Calculated properties

## Pt2Ga (P63/mmc)
DFT (r2SCAN) results
distance between the nearest platinum and gallium atoms: 2.49 Å
closest Pt–Pt contact distance: 2.80 Å

## TaNiP (Pnma, orthorhombic)
DFT (r2SCAN) results
mean Bader atomic volume of tantalum: 13.1 Å^3
mean Bader atomic volume of nickel: 10.5 Å^3
mean Bader atomic volume of phosphorus: 14.7 Å^3

## Ba2CaNb3O9 (P-3m1, trigonal)
MACE-MPA-0 (machine-learned potential) results
B_0: 165 GPa

## Pt5HgP (P4/mmm, tetragonal)
DFT (r2SCAN) results
optical absorption per unit volume of a small spherical particle in water between 400 and 700 nm: 15 μm²/μm³
optical absorption per unit volume of a small spherical particle in water between 700 and 1350 nm: 4.3 μm²/μm³

## Ba2CrNbO6 (P63/mmc), temperature: 300
Boltzmann equation in PBEsol results
average phonon linewidth-to-frequency ratio at 300 K from the Boltzmann transport equation with PBEsol: 1.57 %
ratio of off-diagonal to total phonon thermal conductivity at 300 K in a PBEsol BTE calculation: 9.96 %

## 4H-SiC (P63mc), B on C's site next to interstitial C
hybrid DFT (HSE06) results
remark: B_C–C_i(+1) has rearranged away from the named sites
metastable (0/+1) charge transition level above the VBM: 3.01 eV
metastable (0/+1) charge transition level below the CBM: 0.13 eV

## Mg3VO4 (P2/c)
r2SCAN+U results
mean Bader atomic volume of magnesium: 4.5 Å^3
mean Bader atomic volume of vanadium: 9.5 Å^3
mean Bader atomic volume of oxygen: 13.3 Å^3

## CoMn2Br6 (Pnnm, orthorhombic)
r2SCAN+rVV10 results
net magnetization: 0.0 μB/atom

## Zr3Zn2Al (Cmmm, orthorhombic)
DFT (r2SCAN) results
imaginary part of the interband dielectric function at 0.5 eV: 29
imaginary part of the interband dielectric function at 0.75 eV: 25
imaginary part of the interband dielectric function at 1 eV: 25
imaginary part of the interband dielectric function at 1.25 eV: 29
imaginary part of the interband dielectric function at 1.5 eV: 29
imaginary part of the interband dielectric function at 2 eV: 26

## LiAgCl2 (I-42d, tetragonal)
r2SCAN+D3(BJ) results
hole effective mass (harmonic mean over directions): 3.478 mₑ

## Rb2NpSi3O9 (P6_3/m, hexagonal)
r2SCAN+U results
max. atomic-sphere spin moment m_s: 2.62 μ_B
average spin splitting in the highest 1 eV of occupied states: 0.001 eV
mean spin splitting ⟨ΔE_s⟩ of the empty bands (lowest 1 eV): 0.00 eV
E(best non-AM order) − E(best AM order): 0.0 meV per magnetic atom

## CdI3 (C2, monoclinic), +1.6% biaxial strain in the (100) plane
DFT (r2SCAN) results
strong optical absorption onset E_onset at 10 μm⁻¹: 2.533 eV
reflectance at 589 nm: 19.83 %
refractive index at 589 nm: 2.606
extinction coefficient k at 589 nm: 0.002
refractive index at 193 nm: 2.064
extinction coefficient k at 193 nm: 0.839

## C12H12O2 (P2_1/c, monoclinic)
r2SCAN+rVV10 results
second-order elastic constant C46: -1.2 GPa

## VOF2 (vanadium oxydifluoride) (P1, triclinic)
r2SCAN+U shifted to the HSE06 gap results
calculated absorption edge offset above E_g: 0.20 eV
threshold energy for direct absorption of 10 per micrometer: 2.84 eV
α_direct at λ = 589 nm: 0.00 per μm
ideal solar cell efficiency for a 0.5 μm thick absorber with direct absorption only: 9.4 %

## Sr2La4Sn3O2 (I4/mmm, tetragonal)
DFT (r2SCAN) results
maximum ρλ over the transport axes: 297 ×10⁻¹⁶ Ω m²

## BaAg5 (P6/mmm)
DFT (r2SCAN) results
L*: 88
a*: -1
b* value: 7
C* value in CIELAB color space: 7